Calculated properties

Compound; Symmetry; Functional; Result
Sr2Ba3Si2N6; C2/c, monoclinic; r2SCAN meta-GGA; "strontium electric field gradient (V_zz) 12.4 ×10²¹ V/m²; η of the EFG at Sr 0.69; size of the Sr NMR quadrupolar coupling C_Q 91.2 MHz; highest Sr NQR frequency 14.6 MHz; silicon electric field gradient (V_zz) 3.01 ×10²¹ V/m²; η of the EFG at Si 0.54"
WRh intermetallic; Pmma, orthorhombic; GGA-PBEsol; V/N 14 Å3/atom